Calculated properties

Nb3W2Mo [Amm2, orthorhombic] was studied in r2SCAN+D3(BJ), where its volume of the unit cell equals 197.7 Å³ and its number of atoms in the cell equals 12. BaAg2GeSi [I4mm, tetragonal] was studied in PET-OMat-S (machine-learned potential), where its unit cell volume equals 228.5 Å³, its number of atoms in the cell equals 10 and its volume per atom equals 22.85 Å³. MnNi8Cu2 [C2/m, monoclinic] was studied in DFT (r2SCAN), where its unit-cell volume equals 240.1 Å³, its number of formula units Z equals 2 and its volume per atom equals 10.91 Å³. TlCdFe2Cl8 [P1, triclinic] was studied in r2SCAN+U+rVV10, where its cell volume equals 328.0 Å³ and its number of formula units Z equals 1. Within DFT (r2SCAN), CaMg9Si10As20 [P2_1, monoclinic] is found to have a volume of the conventional unit cell (Z = 2) of 1903 Å³. Within DFT (r2SCAN), YCuTe2 [R-3m, rhombohedral] is found to have a cell volume V (hexagonal axes, 12 atoms) of 320.8 Å³. Within MACE-MPA-0 (machine-learned potential), anatase HfO2 [I4_1/amd, tetragonal] is found to have a unit cell volume of 171.0 Å³ and a number of atoms in the cell of 12. Within r2SCAN+rVV10, K [Im-3m] is found to have a unit cell volume of 148.9 Å³, a number of atoms in the cell of 2 and a volume per atom of 74.47 Å³. Within GFN1-xTB (tight binding), In4PAs3 [Fmm2] is found to have a unit cell volume of 885.3 Å³, a number of atoms in the cell of 32 and a volume per atom of 27.66 Å³. TiWNi3Al3 [R3m, rhombohedral] was studied in DFT-PBEsol, where its conventional cell volume (hexagonal axes, Z = 3) equals 314.9 Å³ and its volume per atom equals 13.12 Å³. Within MACE-MPA-0 (machine-learned potential), Pb2SnHf3O9 [P-3m1, trigonal] is found to have a unit cell volume of 216.0 Å³, a number of atoms in the cell of 15 and a volume per atom of 14.40 Å³. Cd3CaO4 [Cmmm] was studied in PET-MAD-S 1.6 (machine-learned potential), where its unit cell volume equals 210.7 Å³ and its number of formula units Z equals 2. Within DFT (r2SCAN), RbTl2F3 [P4/mmm, tetragonal] is found to have a cell volume of 114.7 Å³ and a number of formula units Z of 1. Within hybrid DFT (HSE06), cubic perovskite SrSnO3 is found to have a volume of the conventional unit cell of 66.65 Å³ and a number of formula units Z of 1. Within DFT (r2SCAN), Ca6Rh2In [Immm, orthorhombic] is found to have a unit-cell volume (36 atoms) of 1014 Å³ and a volume per atom of 28.16 Å³. Within PET-OMat-S (machine-learned potential), NaLiS2 [P3m1] is found to have a volume of the unit cell of 157.7 Å³ and a number of formula units Z of 2. Within DFT-PBEsol, ZnCdHg2SeTe3 [Pmm2, orthorhombic] is found to have a conventional cell volume of 248.8 Å³, a number of formula units Z of 1 and a volume per atom of 31.10 Å³. Cs2Li2OIBr [I4mm, tetragonal] was studied in DFT-PBEsol, where its cell volume V (Z = 2) equals 392.6 Å³. Sc4CuAuAg6 [I4mm, tetragonal] was studied in hybrid DFT (HSE06), where its unit-cell volume equals 440.4 Å³ and its number of formula units Z equals 2. ZrOSCl6 [P-1, triclinic] was studied in r2SCAN+rVV10, where its unit cell volume (Z = 2) equals 457.4 Å³. BaRuFeSe6 [P312] was studied in DFT (r2SCAN) (remark: doubtful: it relaxed to a cell whose proportions differ from the given one's by over 8%), where its cell volume V equals 242.3 Å³ and its number of atoms in the cell equals 9. Within rSCAN, LiSrSb [P-6m2, hexagonal] is found to have a conventional cell volume of 86.66 Å³, a number of formula units Z of 1 and a volume per atom of 28.89 Å³. Within r2SCAN+SOC, moncheite (PtTe2) is found to have a conventional cell volume (Z = 1) of 78.86 Å³. ScInO3 [P6_3/mmc, hexagonal] was studied in DFT-PBEsol, where its volume of the conventional unit cell (10 atoms) equals 128.2 Å³.